{"formula": "triclinic Ag₂AlGaCl₂Br₆", "sg": "P1", "xc": "DFT-r2SCAN", "volume of the conventional unit cell (12 atoms) [Å³]": 382.9}
{"formula": "monoclinic Pb₇Bi₄Se₁₃ (lead bismuth selenide)", "sg": "C2/m", "xc": "DFT (LDA)", "volume of the conventional unit cell (48 atoms) [Å³]": 1323}
{"formula": "tetragonal intermetallic AuMg₄", "sg": "I4/mmm", "xc": "DFT-PBEsol", "volume of the conventional unit cell (10 atoms) [Å³]": 201.5}
{"formula": "Ba8Cd3Cu3Zn2", "sg": "P1", "xc": "DFT-HSE06", "volume of the conventional unit cell (Z = 1) [Å³]": 608.7, "volume per atom [Å³]": 38.04}
{"formula": "sphalerite-type CdSe", "xc": "DFT (LDA)", "volume of the conventional unit cell (Z = 4) [Å³]": 216.8}
{"formula": "tetragonal intermetallic Ti₄PtCu", "sg": "P4/mmm", "xc": "EAM (force field)", "volume of the conventional unit cell [Å³]": 98.02, "number of atoms in the cell": 6, "volume per atom [Å³]": 16.34}
{"formula": "α-Zn3P2", "sg": "P42/nmc", "xc": "DFT-r2SCAN", "volume of the conventional unit cell [Å³]": 730.8, "number of atoms in the cell": 40}
{"formula": "BeHF", "sg": "I212121", "xc": "SevenNet-l3i5 (machine-learned potential)", "volume of the conventional unit cell [Å³]": 132.0, "number of formula units Z": 4}
{"formula": "monoclinic intermetallic Ta₃NbPt", "sg": "Cm", "xc": "PET-OMat-S (machine-learned potential)", "volume of the conventional unit cell [Å³]": 176.5, "number of formula units Z": 2}
{"formula": "beta-MgMoO4", "sg": "C2/m", "xc": "revPBE", "volume of the conventional unit cell (48 atoms) [Å³]": 688.3, "volume per atom [Å³]": 14.34}
{"formula": "EuB2O3F2", "sg": "Pnc2", "xc": "DFT-r2SCAN", "volume of the conventional unit cell (16 atoms) [Å³]": 155.2}
{"formula": "orthorhombic LaNi₂AsN", "sg": "Cmcm", "xc": "DFT-PBEsol", "volume of the conventional unit cell [Å³]": 284.4, "number of formula units Z": 4}